{"formula": "C₇H₂F₄N₂O", "sg": "P2₁/c", "xc": "r2SCAN+rVV10", "theoretical Eg^dir [eV]": 3.85}
{"formula": "half-Heusler yttrium platinum antimonide", "case": "tin substituting for antimony (Sn_Sb), Δμ at the growth limit of lowest defect ΔHf", "xc": "r2SCAN with HSE06 band edges", "remark": "Its formation energy is below zero at every Fermi level, so either the crystal takes up this defect in bulk, or a competing phase that would limit it isn't listed", "formation energy E_f of the defect with charge 0 for a Fermi level at the top of the valence band [eV]": -0.13, "formation energy E_f of the defect with charge -1 for a Fermi level at the top of the valence band [eV]": -0.11}
{"formula": "nickel cobalt manganese telluride NiCoMnTe₃", "sg": "P2₁/m", "xc": "r2SCAN+rVV10", "nickel 3d occupation number per atom": 8.9, "centre of gravity of the occupied Ni 3d states with respect to the Fermi energy [eV]": -2.17, "cobalt 3d occupation number per atom": 7.8, "centre of gravity of the occupied Co 3d states with respect to the Fermi energy [eV]": -2.27, "manganese 3d occupation number per atom": 5.6, "centre of gravity of the occupied Mn 3d states with respect to the Fermi energy [eV]": -3.14}
{"formula": "Mg5Ag", "sg": "P-62m", "xc": "r²SCAN", "average Bader volume of Mg [Å³]": 10.1, "average Bader volume of Ag [Å³]": 51.2}
{"formula": "BaCuCmO₂(BO₃)", "sg": "P4bm", "xc": "r2SCAN shifted to the HSE06 gap", "E_onset (direct absorption, α = 1/μm) [eV]": 3.55, "theoretical absorption onset relative to the band gap [eV]": 0.74, "E_onset (direct absorption, α = 10/μm) [eV]": 3.61, "589 nm absorption coefficient due to k-conserving transitions [per μm]": 0.00, "theoretical maximum power conversion efficiency of a 0.5 μm thick solar cell from direct absorption [%]": 0.9}
{"formula": "BiCs₂₄O₄₈Pr₈Sb₁₅", "sg": "P3m1", "xc": "r²SCAN", "enthalpy of formation [eV/atom]": -2.08}
{"formula": "dysprosium aluminum chloride DyAl₃Cl₁₂", "sg": "P3₁12", "case": "chlorine self-interstitial (Clᵢ)", "xc": "HSE", "remark": "4f levels left out", "transition level ε(+1/-1) measured from the VBM [eV]": 1.42, "transition level ε(+1/-1) measured down from the CBM [eV]": 4.28}
{"formula": "SSe₂Sn₂Te", "sg": "Cm", "xc": "rVV10", "remark": "doubtful", "hole effective mass (harmonic mean over directions) [m₀]": 0.465}
{"formula": "bismuth aluminum sulfide BiAlS₃", "sg": "P2₁/m", "xc": "LDA", "volume per atom [A^3/atom]": 22.4}
{"formula": "niobium nickel boride NbNiB", "sg": "Cmcm", "xc": "r²SCAN", "plasma frequency [eV]": 3.32, "rms band velocity at the Fermi level [×10⁵ m/s]": 3.37, "ρλ [×10⁻¹⁶ Ω m²]": 16.4, "smallest intraband plasma frequency [eV]": 2.32, "largest principal plasma frequency [eV]": 3.85, "resistivity–mean free path product along the best axis [×10⁻¹⁶ Ω m²]": 11.8}
{"formula": "silver gold telluride Ag₃AuTe₂", "sg": "I4₁32", "xc": "r²SCAN", "specific heat at constant volume at 298 K [J g⁻¹ K⁻¹]": 0.190}
{"formula": "Ti16N15", "sg": "Im-3m", "case": "no spin", "xc": "r²SCAN", "density [g cm⁻³]": 5.35, "cohesive energy [eV/atom]": 6.63, "density of states at the Fermi level [per eV per atom]": 0.462}
{"formula": "C₁₃H₁₃N₃OS", "sg": "P2₁", "xc": "r2SCAN+rVV10", "ΔE_hull [meV atom⁻¹]": 211, "cohesive energy [eV/atom]": 4.94, "density [g cm⁻³]": 1.48}
{"formula": "3C-gallium monophosphide", "case": "zinc–silicon defect pair (Zn_Ga–Si_Ga)", "xc": "HSE", "remark": "shallow levels aren't counted", "only stable defect charge [e]": 0}
{"formula": "barium hafnium selenide BaHf₄Se₈", "sg": "R-3m", "xc": "HSE", "theoretical energy gap [eV]": 0.00}
{"formula": "ClIZn", "sg": "Cmmm", "xc": "r2SCAN+rVV10", "Vzz at the Zn nucleus [×10²¹ V/m²]": -1.67, "asymmetry parameter of the electric field gradient at Zn": 0.64, "magnitude of CQ(Zn) [MHz]": 4.93, "highest-frequency Zn NQR line [MHz]": 1.39, "Vzz at the I nucleus [×10²¹ V/m²]": -41.0, "asymmetry parameter of the electric field gradient at I": 0.60}
{"formula": "Pd17PtTe12", "sg": "Amm2", "xc": "GGA-PBEsol", "DOS near EF (about ±0.4 eV) [states/eV per atom]": 0.531}
{"formula": "Y2Rh3Cu", "sg": "R-3m", "xc": "r²SCAN", "modulus of elasticity in shear [GPa]": 49.6, "Young's modulus [GPa]": 134, "Poisson's ratio ν": 0.35, "density [g cm⁻³]": 8.85, "B [GPa]": 148, "universal elastic anisotropy index": 0.53}
{"formula": "tantalum molybdenum oxide TaMo₂O₆", "sg": "P4₂nm", "xc": "r2SCAN+U", "density [g cm⁻³]": 7.30, "energy above the convex hull of competing phases [meV atom⁻¹]": 16}
{"formula": "hexagonal Ni₃N (0001) grown on cubic Na₂Te (111)", "xc": "r2SCAN+rVV10", "d_min (film–substrate) [angstrom]": 2.62, "dipole potential step across the interface [eV]": 3.71}
{"formula": "lithium niobium oxide Li₇NbO₆", "sg": "R3", "case": "positive charge carriers (holes)", "xc": "HSE06+SOC", "peak thermoelectric power factor per relaxation time at room temperature [×10¹⁰ W/(m K² s)]": 6.7, "peak thermoelectric power factor per relaxation time at 600 K [×10¹⁰ W/(m K² s)]": 17, "peak thermoelectric power factor per relaxation time at 900 K [×10¹⁰ W/(m K² s)]": 21}
{"formula": "lanthanum aluminum nitride LaAlN₂", "sg": "P2₁/c", "xc": "HSE", "theoretical energy gap [eV]": 3.58}
{"formula": "Cs2PSe5", "sg": "P-1", "case": "electrons", "xc": "r2SCAN+SOC", "Seebeck coefficient (1e+18 cm⁻³ doping, 300 K) [μV K⁻¹]": -569, "Seebeck coefficient (1e+19 cm⁻³ doping, 300 K) [μV K⁻¹]": -372, "Seebeck coefficient (1e+20 cm⁻³ doping, 300 K) [μV K⁻¹]": -185, "Seebeck coefficient (1e+21 cm⁻³ doping, 300 K) [μV K⁻¹]": -36}
{"formula": "Mn3Pd4Cu", "sg": "Fmmm", "xc": "r²SCAN", "magnetization M [μB/atom]": 0.00}
{"formula": "F₅N₂Nb", "sg": "Imm2", "xc": "r2SCAN+rVV10 and r2SCAN", "electron Fröhlich parameter αe": 8.46, "Fröhlich α (holes)": 14.9, "⟨ħω_LO⟩ [meV]": 50}
{"formula": "intermetallic La₂Ni₅Zn₅", "sg": "Pmmm", "xc": "r²SCAN", "R(450 nm) [%]": 49, "R(550 nm) [%]": 50, "R(633 nm) [%]": 56, "R(650 nm) [%]": 58}
{"formula": "CsRbPdBr4", "sg": "Pmmm", "xc": "r2SCAN+rVV10", "enthalpy of formation [eV/atom]": -1.35}
{"formula": "intermetallic Ba₃Au₄In₄", "sg": "Immm", "xc": "r²SCAN", "average Bader volume of Ba [Å³]": 28.3, "average Bader volume of Au [Å³]": 32.1, "average Bader volume of In [Å³]": 26.6}
{"formula": "cesium calcium phosphide CsCaP", "sg": "P4/nmm", "case": "(001) biaxial strain, ε = +1%", "xc": "r2SCAN+D4", "theoretical lowest direct band-gap energy E_dir [eV]": 2.113}
{"formula": "intermetallic Cs₆Ba₂Pd", "sg": "P-3m1", "xc": "r2SCAN+rVV10", "remark": "the magnetic order is undecided", "largest site-resolved magnetic moment [Bohr magnetons]": 0.07, "Js [T]": 0.01, "unsigned degree of spin polarisation at EF [%]": 7}
{"formula": "AsP₂SeY₄", "sg": "P2/m", "case": "(001) biaxial strain, ε = -0.75%", "xc": "PET-OMat-S (machine-learned potential)", "elastic strain energy [meV atom⁻¹]": 1.181, "direction-averaged in-plane stress σip (positive for tension) [GPa]": -1.080}
{"formula": "BiAsTe3", "sg": "P21/m", "case": "Mn on As's site", "xc": "r2SCAN+rVV10, against HSE06's band edges", "energy of the defect's acceptor level (E_VBM = 0) [eV]": 0.10, "ionization energy of the deepest defect level, measured from the nearer band edge [eV]": 0.10}